Compound; Space group; Method; Result
KNaCu2S2; Cm, No. 8; PET-OMat-S (machine-learned potential); unit-cell volume (24 atoms) 486.9 Å³
HfZrBi2S2; Imm2; PBEsol; "conventional cell volume 272.9 Å³; number of atoms in the cell 12; volume per atom 22.74 Å³"